DFT results

monoclinic rubidium bismuth oxide (RbBiO2) (C2/c)
functional: DFT (r2SCAN)
constant-volume temperature coefficient of the bandgap at 300 K: -0.65 meV/K
electron-phonon zero-point renormalization of the band gap (fixed lattice): -313 meV
constant-volume vibrational band-gap renormalisation at 300 K: -427 meV